r²SCAN run on iridium monoboride (IrB) (Cmcm, #63), V_Ir^×, μ_Ir at the Ir-rich limit finished: defect formation enthalpy ΔH_f = 3.02 eV
r2SCAN+rVV10 run on CsRbVSe3 (C2/m) finished: magnitude of C_Q(Rb) = 6.77 MHz, highest-frequency Rb NQR line = 3.74 MHz, electric field gradient (EFG) V_zz at vanadium nuclei = 5.30 ×10²¹ V/m², V-site field-gradient asymmetry parameter = 0.65, magnitude of C_Q(V) = 6.67 MHz, highest-frequency V NQR line = 1.36 MHz
PBEsol run on Ag3Be2F7 (I4/mmm, #139), at 16 gigapascals finished: atomic volume = 9.3 Å3/atom
r²SCAN run on ScZr3C3Br2 (P2/c, #13) finished: net spin moment = 0.00 μB/atom
r²SCAN run on wurtz-stannite Ag2CdSiS4 (remark: signs depend on the cell's orientation) finished: 33 component of the linear electro-optic tensor r = -3.25 pm/V, 23 component of the linear electro-optic tensor r = 1.62 pm/V, 51 component of the linear electro-optic tensor r = 1.49 pm/V, 42 component of the linear electro-optic tensor r = 1.32 pm/V, 13 component of the linear electro-optic tensor r = 1.23 pm/V
r²SCAN run on In2Ga2AsSb3 (P-4m2, #115) (remark: without LO-TO splitting) finished: maximum zone-center phonon frequency (no LO-TO splitting) = 219 cm^-1
r2SCAN+U run on TlMnScF6 (P312, #149) finished: E_f = -3.29 eV atom⁻¹
r²SCAN run on La3NiAl3Sn2 (P-62m, #189) finished: plasma energy ħω_p = 2.80 eV, r.m.s. Fermi speed = 3.42 ×10⁵ m/s, product of resistivity and mean free path = 23.6 ×10⁻¹⁶ Ω m², lowest Drude plasma frequency = 2.52 eV, max. plasma freq. = 2.92 eV, resistivity scaling figure of merit ρλ for the best axis = 22.0 ×10⁻¹⁶ Ω m²
PET-MAD-S 1.6+D3(BJ) (machine-learned potential) run on Na4ZnP2 (R-3m, #166) finished: atomic volume = 23.9 Å3/atom
r2SCAN with HSE06 band edges run on Ca5Al2P6 (Pbam, #55), Ge_P, site multiplicity 4, Wyckoff letter h, frac. coords 0.01 0.41 0.5 finished: unpaired-electron count n_unp at a net charge of +1 = 0.00, unpaired-electron count n_unp at a net charge of 0 = 1, unpaired-electron count n_unp at a net charge of -1 = 0.00
PBEsol+DMFT run on Ni3Se2 (Cmcm) finished: largest paramagnetic-state d-shell local moment at long times = 0.198 μ_B, largest instantaneous d-shell magnetic moment = 1.027 μ_B, quasiparticle mass renormalization = 1.725
r²SCAN run on MnAl3 (21-31) surface (P-6m2, #187) (remark: perhaps lowered by a distortion) finished: specific surface energy = 1.27 J/m^2
r2SCAN with HSE06 band edges run on SrCa5S6 (C2/m, #12), N_S, lattice site 8j, frac. coords. 0.24 0.33 0.75, grown under conditions where the defect forms most readily finished: defect formation enthalpy with the Fermi energy at midgap = 1.37 eV
PBEsol run on CsZnSb (P63/mmc) finished: hole conductivity effective mass (directional harmonic mean) = 0.083 m_e, arithmetic mean of the Voigt and Reuss shear moduli = 18.34 GPa, modulus of elasticity (Hill average) = 45.04 GPa, c11 = 72.27 GPa, c12 = 23.38 GPa
r²SCAN run on Sc4Ru2Cu (R-3m) finished: average Bader volume of Sc = 12.0 Å³, average Bader volume of Ru = 31.3 Å³, average Bader volume of Cu = 18.1 Å³
r²SCAN run on Ca2NiRhSn2 (Pmc2_1, #26) finished: atomic volume = 21.3 Å3/atom
r²SCAN run on Rh2AuIn2 (P4/mbm) finished: density of states at the Fermi energy = 0.39 per eV per atom
HSE06 run on RbBO2 (R-3c) finished: calculated electronic band gap = 5.72 eV
HSE06 run on C7H6BrN3O (P-1) finished: calculated electronic band gap = 3.85 eV
r²SCAN run on ZrMoO5 (C2/c, #15) finished: DOS effective mass m_d* of the conduction band = 1.4 m_e, effective density of states at the conduction band edge at room temperature = 4.1e+19 cm⁻³, energy offset of the second conduction band from the first = 0.35 eV, effective hole mass = 0.67 m_e, density of states effective mass of holes = 5.5 m_e, effective density of states for holes at room temperature = 3.3e+20 cm⁻³
HSE06 run on SiSn (P-3m1), -1% uniaxial strain along [11-20] finished: mean ε_trans = 0.205 %
r2SCAN+rVV10 run on InAl3Te4 (P6_3mc, #186), for T = 300 K finished: κ_L along a in a single 100 nm grain = 7.8 W m⁻¹ K⁻¹, single-grain lattice thermal conductivity κ_l (b axis, 100 nm grain) = 7.8 W m⁻¹ K⁻¹, c-axis κ_ph within one 100 nm crystallite = 0.24 W m⁻¹ K⁻¹
r²SCAN run on Ca3PtGa3 (C2/m, #12) finished: mean net atomic charge of Ca from Bader analysis = 1.36 e, mean net atomic charge of Pt from Bader analysis = -1.69 e, mean net atomic charge of Ga from Bader analysis = -0.80 e
r²SCAN run on westerveldite (iron monoarsenide) finished: mean phonon frequency = 201 cm^-1, equivalent Debye temperature for the first phonon frequency moment = 386 K, largest gap in the phonon spectrum = 0 cm^-1, E_ZPE = 37.4 meV per atom, constant-volume specific heat capacity at 298 K = 0.351 J/g·K